Hg3Zn5Se8 (P-4, No. 81) / r²SCAN+rVV10 / total magnetic moment: 0.00 μB per formula unit
La2NBr (P63/mmc) / DFT (r2SCAN) / total magnetic moment: 0.00 μB per formula unit
MoFeCo4Ga2 (P4/mmm, No. 123) / DFT (r2SCAN) / total magnetic moment: 8.0 μB per formula unit
Mg3NbGa3 (R-3m, No. 166) / DFT (r2SCAN) / total magnetic moment: 0.00 μB per formula unit
Pt2PdFe9 (P4/mmm, No. 123) / DFT-PBEsol (remark: another spin order may be lower) / total magnetic moment: 24.51 μB per formula unit
BaCaZnP2 (Cmc21, No. 36) / DFT (r2SCAN) / total magnetic moment: 0.00 μB per formula unit
KNa3Cr4Te8 (R-3m, No. 166) / r²SCAN+rVV10 / total magnetic moment: 12.0 μB per formula unit
RbCuFeS2 (I-4m2, No. 119) / r²SCAN+rVV10 / total magnetic moment: 0.00 μB per formula unit
RhCo3Pt2 (P2/m) / WC (remark: another spin order may be lower) / total magnetic moment: 6.63 μB per formula unit
Ti3AlC (Pm-3m) / DFT (r2SCAN) / total magnetic moment: 0.00 μB per formula unit
Ca2Lu5As5 (I4/mmm) / DFT (r2SCAN) / total magnetic moment: 0.56 μB per formula unit
TaVCo10Cu4 (Cmmm) / BEEF-vdW (remark: doubtful; another spin order may be lower) / total magnetic moment: 10.53 μB per formula unit